DFT results

Formula; Symmetry; Method; Result
Fe2Co4GePb; P4/mmm; PET-OMat-S (machine-learned potential); "unit-cell volume 103.2 Å³; number of atoms in the cell 8"
triclinic C12H8F3N3O; P-1; r²SCAN+rVV10; "unit-cell volume 524.3 Å³; number of formula units Z 2"
ScAlGe; Cmcm; r2SCAN; "unit-cell volume (12 atoms) 214.2 Å³; volume per atom 17.85 Å³"
δ-niobium nitride; -; PBE; "unit-cell volume 86.36 Å³; number of formula units Z 4"
TlIO3; R3m; PET-OMAD-S (machine-learned potential); "unit-cell volume (hexagonal axes) 261.8 Å³; number of formula units Z 3"
rhombohedral NiBa2Te3O12; R-3m; r²SCAN+U; "unit-cell volume (hexagonal axes) 778.1 Å³; number of formula units Z 3; volume per atom 14.41 Å³"
ScGaPAs; R3m; PBEsol; unit-cell volume (hexagonal axes, Z = 3) 289.6 Å³
monoclinic Ga2InNSb2; Cm; PET-OMat-S (machine-learned potential); "unit-cell volume 289.5 Å³; number of atoms in the cell 12"
monoclinic HgSn4PbSe6; P2/m; MACE-MPA-0 (machine-learned potential); "unit-cell volume 328.8 Å³; number of atoms in the cell 12; volume per atom 27.40 Å³"
orthorhombic GaNaGeO4; Pna21; r2SCAN; unit-cell volume (28 atoms) 397.9 Å³
orthorhombic GaPtSc; Pnma; r2SCAN; "unit-cell volume (12 atoms) 207.1 Å³; volume per atom 17.26 Å³"
tetragonal PtRh2Ni; P4/mmm; r2SCAN; "unit-cell volume 54.00 Å³; number of atoms in the cell 4"
orthorhombic Sn2InAgBa; Imm2; PBEsol; "unit-cell volume 277.4 Å³; number of atoms in the cell 10"
trigonal CuIr2Mg6; P-3m1; r2SCAN; unit-cell volume (Z = 1) 148.0 Å³
cubic PdIrMgY; F-43m; r2SCAN; "unit-cell volume (16 atoms) 289.8 Å³; volume per atom 18.11 Å³"
hexagonal Ga3Rh2Ti3; P-62m; r2SCAN; unit-cell volume (Z = 1) 124.2 Å³
monoclinic Ba2TeS4; P21/m; r²SCAN+rVV10; "unit-cell volume 402.8 Å³; number of formula units Z 2"
Sr2PtGa2; C2/m; r2SCAN; "unit-cell volume 536.2 Å³; number of atoms in the cell 20"
cubic ScLiNa2F6; Fm-3m; r2SCAN; "unit-cell volume 493.1 Å³; number of formula units Z 4; volume per atom 12.33 Å³"
NaCl-type zinc sulfide; -; revPBE; "unit-cell volume 135.4 Å³; number of formula units Z 4; volume per atom 16.93 Å³"
rhombohedral gallium nitride; R-3m; GFN1-xTB (tight binding); "unit-cell volume (hexagonal axes, 12 atoms) 170.6 Å³; volume per atom 14.21 Å³"
rhombohedral Zr6AcLa7N14; R-3; r2SCAN; "unit-cell volume (hexagonal axes) 1287 Å³; number of atoms in the cell 84"
monoclinic Al2Ag2S3Se; C2; r2SCAN; "unit-cell volume 352.2 Å³; number of formula units Z 2; volume per atom 22.01 Å³"
hexagonal GaMg2; P-62m; PET-MAD-S 1.6 (machine-learned potential); unit-cell volume (Z = 3) 177.4 Å³